DFT results

| Compound | Space group | experiment | Functional | Result |
|---|---|---|---|---|
| ScVMo2C4 | P-3m1 | - | r²SCAN | mass density 6.77 g/cm³; cohesive energy 6.67 eV/atom; total density of states (TDOS) at EF 0.46 per eV per atom |
| LaSbTe4 | P4mm, No. 99 | - | r2SCAN+D4 | mass density 6.68 g/cm³; energy above the convex hull of competing phases 56 meV/atom; total density of states (TDOS) at EF 0.30 per eV per atom |
| Ba2TaO3N | Cmcm | - | r²SCAN | mass density 7.54 g/cm³; energy above the convex hull of competing phases -62 meV/atom; cohesive energy 6.37 eV/atom |
| BaHgGeSe4 | Ama2, No. 40 | density = 5.812 g/cm³ (orthorhombic, 153 K, calculated from lattice parameters, X-ray) | r2SCAN+rVV10 | mass density 5.77 g/cm³; energy above the convex hull of competing phases -9 meV/atom; cohesive energy 3.50 eV/atom |
| ScFeRh2 | Fm-3m, No. 225 | - | r²SCAN | mass density 8.57 g/cm³; energy above the convex hull of competing phases 41 meV/atom; cohesive energy 5.51 eV/atom; total density of states (TDOS) at EF 0.45 per eV per atom |
| Mn2FeH2 | I4/mmm, No. 139 | - | r²SCAN | mass density 6.19 g/cm³; energy above the convex hull of competing phases 122 meV/atom; cohesive energy 3.10 eV/atom; total density of states (TDOS) at EF 0.64 per eV per atom |
| cubic perovskite RbPaO3 | - | - | r²SCAN | mass density 7.19 g/cm³; energy above the convex hull of competing phases -161 meV/atom; cohesive energy 6.49 eV/atom |
| Sr3Cr10O16 | Cmm2, No. 35 | - | r2SCAN+U | mass density 4.85 g/cm³; energy above the convex hull of competing phases 37 meV/atom; total density of states (TDOS) at EF 0.02 per eV per atom |
| Fe2TiO4 | I41/a | Fe2TiO4 (ulvöspinel, Fd-3m): density = 4.78 g/cm³ | r2SCAN+U | mass density 4.76 g/cm³; energy above the convex hull of competing phases 11 meV/atom |
| LiFePt2 | P4/mmm, No. 123 | - | r²SCAN | mass density 13.94 g/cm³; energy above the convex hull of competing phases 72 meV/atom; cohesive energy 4.84 eV/atom; total density of states (TDOS) at EF 0.39 per eV per atom |
| Th2SnN2Br | I4/mmm, No. 139 | - | r²SCAN | mass density 8.43 g/cm³; energy above the convex hull of competing phases 22 meV/atom; cohesive energy 6.12 eV/atom; total density of states (TDOS) at EF 0.12 per eV per atom |
| Sn2Mo3O8 | R3m, No. 160 | - | r2SCAN+rVV10 | mass density 5.66 g/cm³; cohesive energy 5.59 eV/atom |
| FeSiSe | Pmn21, No. 31 | - | r²SCAN | mass density 6.19 g/cm³; energy above the convex hull of competing phases 311 meV/atom; cohesive energy 4.03 eV/atom |
| InTiNbN4 | Ima2, No. 46 | - | r²SCAN | mass density 6.00 g/cm³; cohesive energy 5.50 eV/atom |
| TaCo3H | P63/mmc | - | r²SCAN | mass density 12.07 g/cm³; energy above the convex hull of competing phases -6 meV/atom; cohesive energy 4.99 eV/atom; total density of states (TDOS) at EF 0.58 per eV per atom |
| CuIrS3 | P3m1 | - | r²SCAN | mass density 6.90 g/cm³; energy above the convex hull of competing phases 61 meV/atom; cohesive energy 4.38 eV/atom |